Computed values

CsPaH2Br8 in P-1 was studied in r2SCAN+rVV10, where its mean net atomic charge of Cs from Bader analysis equals 0.87 e, its mean net atomic charge of Pa from Bader analysis equals 2.43 e, its mean net atomic charge of H from Bader analysis equals 0.18 e and its mean net atomic charge of Br from Bader analysis equals -0.46 e.
Sr<sub>2</sub>RhPdN in P4/mmm was studied in DFT-r2SCAN, where its mean net atomic charge of Sr from Bader analysis equals 1.39 e, its mean net atomic charge of Rh from Bader analysis equals -0.22 e, its mean net atomic charge of Pd from Bader analysis equals -1.24 e and its mean net atomic charge of N from Bader analysis equals -1.31 e.
K<sub>3</sub>Y<sub>3</sub>PuS<sub>8</sub> in R-3m was studied in r2SCAN+rVV10, where its mean net atomic charge of K from Bader analysis equals 0.82 e, its mean net atomic charge of Y from Bader analysis equals 2.04 e, its mean net atomic charge of Pu from Bader analysis equals 1.97 e and its mean net atomic charge of S from Bader analysis equals -1.32 e.
Zr<sub>2</sub>MoPd in P4/mmm was studied in DFT-r2SCAN, where its mean net atomic charge of Zr from Bader analysis equals 1.27 e, its mean net atomic charge of Mo from Bader analysis equals -1.17 e and its mean net atomic charge of Pd from Bader analysis equals -1.38 e.
Sr<sub>3</sub>Ca<sub>12</sub>Al in P4/mmm was studied in DFT-r2SCAN, where its mean net atomic charge of Sr from Bader analysis equals 0.86 e, its mean net atomic charge of Ca from Bader analysis equals 0.04 e and its mean net atomic charge of Al from Bader analysis equals -3.09 e.
Ag<sub>5</sub>PaS<sub>5</sub> in C2/m was studied in DFT-r2SCAN, where its mean net atomic charge of Ag from Bader analysis equals 0.44 e, its mean net atomic charge of Pa from Bader analysis equals 2.31 e and its mean net atomic charge of S from Bader analysis equals -0.91 e.
ScTi<sub>3</sub>Sb<sub>2</sub> in I4mm was studied in DFT-r2SCAN, where its mean net atomic charge of Sc from Bader analysis equals 1.43 e, its mean net atomic charge of Ti from Bader analysis equals 0.81 e and its mean net atomic charge of Sb from Bader analysis equals -1.92 e.
Within DFT-r2SCAN, Lu8CoIn3 in P63mc is found to have a mean net atomic charge of Lu from Bader analysis of 1.19 e, a mean net atomic charge of Co from Bader analysis of -2.87 e and a mean net atomic charge of In from Bader analysis of -2.22 e.
BeInF<sub>5</sub> in C2/c was studied in DFT-r2SCAN, where its mean net atomic charge of Be from Bader analysis equals 1.79 e, its mean net atomic charge of In from Bader analysis equals 2.26 e and its mean net atomic charge of F from Bader analysis equals -0.81 e.
LaYAgAu in F-43m was studied in DFT-r2SCAN, where its mean net atomic charge of La from Bader analysis equals 1.43 e, its mean net atomic charge of Y from Bader analysis equals 1.64 e, its mean net atomic charge of Ag from Bader analysis equals -1.26 e and its mean net atomic charge of Au from Bader analysis equals -1.80 e.
Sc<sub>6</sub>NiIr<sub>5</sub> in Cmmm was studied in DFT-r2SCAN, where its mean net atomic charge of Sc from Bader analysis equals 1.61 e, its mean net atomic charge of Ni from Bader analysis equals -0.91 e and its mean net atomic charge of Ir from Bader analysis equals -1.75 e.
Within DFT-r2SCAN, K<sub>2</sub>Mg<sub>2</sub>Ge<sub>2</sub>O<sub>7</sub> in P-31m is found to have a mean net atomic charge of K from Bader analysis of 0.84 e, a mean net atomic charge of Mg from Bader analysis of 1.76 e, a mean net atomic charge of Ge from Bader analysis of 2.41 e and a mean net atomic charge of O from Bader analysis of -1.43 e.
Within DFT-r2SCAN, Y<sub>4</sub>PdBi in P2<sub>1</sub>/m is found to have a mean net atomic charge of Y from Bader analysis of 1.19 e, a mean net atomic charge of Pd from Bader analysis of -2.76 e and a mean net atomic charge of Bi from Bader analysis of -1.99 e.
Within r2SCAN+U, Ca<sub>2</sub>NpO<sub>5</sub> in C2/c is found to have a mean net atomic charge of Ca from Bader analysis of 1.61 e, a mean net atomic charge of Np from Bader analysis of 2.82 e and a mean net atomic charge of O from Bader analysis of -1.21 e.
Within DFT-r2SCAN, Ca<sub>2</sub>MnIr<sub>3</sub>Ge<sub>4</sub> in P-4m2 is found to have a mean net atomic charge of Ca from Bader analysis of 1.43 e, a mean net atomic charge of Mn from Bader analysis of 0.64 e, a mean net atomic charge of Ir from Bader analysis of -1.27 e and a mean net atomic charge of Ge from Bader analysis of 0.08 e.
Within DFT-r2SCAN, Pd<sub>2</sub>AgAu in I4/mmm is found to have a mean net atomic charge of Pd from Bader analysis of -0.02 e, a mean net atomic charge of Ag from Bader analysis of 0.23 e and a mean net atomic charge of Au from Bader analysis of -0.18 e.
Within DFT-r2SCAN, ScTiGe in P4/nmm is found to have a mean net atomic charge of Sc from Bader analysis of 1.51 e, a mean net atomic charge of Ti from Bader analysis of 0.66 e and a mean net atomic charge of Ge from Bader analysis of -2.17 e.
Sm3AgSiS7 in P63 was studied in DFT-r2SCAN, where its mean net atomic charge of Ag from Bader analysis equals 0.23 e, its mean net atomic charge of Sm from Bader analysis equals 1.98 e, its mean net atomic charge of Si from Bader analysis equals 2.71 e and its mean net atomic charge of S from Bader analysis equals -1.27 e.
Within r2SCAN+rVV10, Cs2GeI2Br2 in I4/mmm is found to have a mean net atomic charge of Cs from Bader analysis of 0.83 e, a mean net atomic charge of Ge from Bader analysis of 0.91 e, a mean net atomic charge of I from Bader analysis of -0.66 e and a mean net atomic charge of Br from Bader analysis of -0.63 e.
Ca<sub>3</sub>Mn<sub>2</sub>O<sub>7</sub> in I4/mmm was studied in r2SCAN+U, where its mean net atomic charge of Ca from Bader analysis equals 1.60 e, its mean net atomic charge of Mn from Bader analysis equals 2.03 e and its mean net atomic charge of O from Bader analysis equals -1.27 e.
Sr<sub>2</sub>PtAgIn<sub>4</sub> in Amm2 was studied in DFT-r2SCAN, where its mean net atomic charge of Sr from Bader analysis equals 1.36 e, its mean net atomic charge of Pt from Bader analysis equals -1.47 e, its mean net atomic charge of Ag from Bader analysis equals -0.85 e and its mean net atomic charge of In from Bader analysis equals -0.10 e.
Within r2SCAN+U, CuZnCoF<sub>6</sub> in C2/c is found to have a mean net atomic charge of Cu from Bader analysis of 1.44 e, a mean net atomic charge of Zn from Bader analysis of 1.52 e, a mean net atomic charge of Co from Bader analysis of 1.55 e and a mean net atomic charge of F from Bader analysis of -0.75 e.
Within r2SCAN+rVV10, RbBiHg<sub>2</sub>Br<sub>8</sub> in P-1 is found to have a mean net atomic charge of Rb from Bader analysis of 0.87 e, a mean net atomic charge of Bi from Bader analysis of 1.52 e, a mean net atomic charge of Hg from Bader analysis of 0.73 e and a mean net atomic charge of Br from Bader analysis of -0.48 e.
Within DFT-r2SCAN, La<sub>2</sub>In<sub>3</sub>Ge<sub>2</sub> in C2/m is found to have a mean net atomic charge of La from Bader analysis of 1.35 e, a mean net atomic charge of In from Bader analysis of -0.24 e and a mean net atomic charge of Ge from Bader analysis of -0.99 e.